Computed values

Task: estimate the r2SCAN result for CoPd<sub>2</sub>Al<sub>3</sub> [No. 123].
Answer: optical dielectric constant (real part, 633 nm) -4.1 and imaginary part of the relative permittivity at 633 nm 6.1

Q: What does r2SCAN give for Ag<sub>5</sub>TeS<sub>6</sub> [No. 12]?
A: The optical dielectric constant (real part, 633 nm) is 6.1 and the imaginary part of the relative permittivity at 633 nm is 11.

Q: What does r2SCAN give for Ni<sub>2</sub>RhSb [No. 123]?
A: The optical dielectric constant (real part, 633 nm) is -7.8 and the imaginary part of the relative permittivity at 633 nm is 34.

Task: estimate the r2SCAN result for Hf<sub>2</sub>Ni<sub>3</sub>AuAl<sub>2</sub> [No. 156].
Answer: optical dielectric constant (real part, 633 nm) 8.5 and imaginary part of the relative permittivity at 633 nm 11

Q: What does r²SCAN+rVV10 give for Ba<sub>4</sub>AsOTe [No. 63]?
A: The optical dielectric constant (real part, 633 nm) is 6.2 and the imaginary part of the relative permittivity at 633 nm is 0.88.

Q: What does r2SCAN give for Y4AuPSe2 [P2/m]?
A: The optical dielectric constant (real part, 633 nm) is 1.9 and the imaginary part of the relative permittivity at 633 nm is 5.0.

Task: estimate the r2SCAN result for NbPt<sub>2</sub> [No. 71].
Answer: optical dielectric constant (real part, 633 nm) 6.7 and imaginary part of the relative permittivity at 633 nm 24

Q: What does r2SCAN give for Ni<sub>7</sub>Ge [No. 187]?
A: The optical dielectric constant (real part, 633 nm) is -9.8 and the imaginary part of the relative permittivity at 633 nm is 23.

Task: estimate the r2SCAN result for Sc<sub>3</sub>NiPt<sub>2</sub> [No. 164].
Answer: optical dielectric constant (real part, 633 nm) -4.4 and imaginary part of the relative permittivity at 633 nm 7.0

Task: estimate the r2SCAN result for BaRhPdAs2 [I-4m2].
Answer: optical dielectric constant (real part, 633 nm) -0.72 and imaginary part of the relative permittivity at 633 nm 6.9

Task: estimate the r2SCAN result for Y2Cu3Sn6 [I4mm].
Answer: optical dielectric constant (real part, 633 nm) -7.2 and imaginary part of the relative permittivity at 633 nm 21

Task: estimate the r2SCAN result for Ti<sub>3</sub>Mn<sub>2</sub>In [No. 123].
Answer: optical dielectric constant (real part, 633 nm) 20 and imaginary part of the relative permittivity at 633 nm 33

Task: estimate the r2SCAN result for Y<sub>2</sub>MnPdC [No. 123].
Answer: optical dielectric constant (real part, 633 nm) -1.0 and imaginary part of the relative permittivity at 633 nm 12

Q: What does r2SCAN give for YRhAl<sub>5</sub> [No. 123]?
A: The optical dielectric constant (real part, 633 nm) is 2.7 and the imaginary part of the relative permittivity at 633 nm is 22.

Q: What does r2SCAN give for NdPdSb [No. 194]?
A: The optical dielectric constant (real part, 633 nm) is 2.5 and the imaginary part of the relative permittivity at 633 nm is 20.

Q: What does r2SCAN give for B2 LuIr [Pm-3m]?
A: The optical dielectric constant (real part, 633 nm) is -11 and the imaginary part of the relative permittivity at 633 nm is 10.

Task: estimate the r2SCAN result for Mn<sub>2</sub>FeNi [No. 99].
Answer: optical dielectric constant (real part, 633 nm) -9.6 and imaginary part of the relative permittivity at 633 nm 26

Task: estimate the r2SCAN result for Ba<sub>2</sub>Cu<sub>5</sub>Al<sub>5</sub> [No. 38].
Answer: optical dielectric constant (real part, 633 nm) -3.7 and imaginary part of the relative permittivity at 633 nm 27

Task: estimate the r2SCAN result for TiMoSi4 [C2/m].
Answer: optical dielectric constant (real part, 633 nm) 11 and imaginary part of the relative permittivity at 633 nm 19

Task: estimate the r2SCAN result for Sr3Al4Sn2 [P-62m].
Answer: optical dielectric constant (real part, 633 nm) -2.0 and imaginary part of the relative permittivity at 633 nm 29

Q: What does r2SCAN give for Ta<sub>5</sub>Nb<sub>2</sub> [No. 139]?
A: The optical dielectric constant (real part, 633 nm) is -3.6 and the imaginary part of the relative permittivity at 633 nm is 8.6.

Q: What does r2SCAN give for Fe2MnAl [F-43m]?
A: The optical dielectric constant (real part, 633 nm) is -0.74 and the imaginary part of the relative permittivity at 633 nm is 18.

Q: What does r2SCAN give for MnFe<sub>3</sub>Rh<sub>4</sub> [No. 123]?
A: The optical dielectric constant (real part, 633 nm) is 9.7 and the imaginary part of the relative permittivity at 633 nm is 30.

Q: What does r2SCAN give for V<sub>2</sub>Rh<sub>9</sub>Pt [No. 123]?
A: The optical dielectric constant (real part, 633 nm) is -27 and the imaginary part of the relative permittivity at 633 nm is 45.

Q: What does r2SCAN give for YbGa5 [I4/mmm]?
A: The optical dielectric constant (real part, 633 nm) is -1.4 and the imaginary part of the relative permittivity at 633 nm is 28.

Task: estimate the r2SCAN result for ScRhPdBi [No. 216].
Answer: optical dielectric constant (real part, 633 nm) 3.7 and imaginary part of the relative permittivity at 633 nm 13

Q: What does r2SCAN give for LiYbS<sub>2</sub> [No. 166]?
A: The optical dielectric constant (real part, 633 nm) is 4.0 and the imaginary part of the relative permittivity at 633 nm is 1.3.

Q: What does r2SCAN give for TiTa<sub>6</sub>Ru<sub>2</sub> [No. 12]?
A: The optical dielectric constant (real part, 633 nm) is 2.4 and the imaginary part of the relative permittivity at 633 nm is 30.

Q: What does r2SCAN give for TiNbRu<sub>2</sub> [No. 123]?
A: The optical dielectric constant (real part, 633 nm) is 16 and the imaginary part of the relative permittivity at 633 nm is 31.

Task: estimate the r2SCAN result for SrIn<sub>6</sub>Sn<sub>4</sub> [No. 187].
Answer: optical dielectric constant (real part, 633 nm) -22 and imaginary part of the relative permittivity at 633 nm 27

Task: estimate the r2SCAN result for ScVSn [No. 129].
Answer: optical dielectric constant (real part, 633 nm) 0.57 and imaginary part of the relative permittivity at 633 nm 20

Q: What does r2SCAN give for La<sub>21</sub>Mn<sub>8</sub>C<sub>12</sub>Sb<sub>7</sub> [No. 225]?
A: The optical dielectric constant (real part, 633 nm) is 5.9 and the imaginary part of the relative permittivity at 633 nm is 11.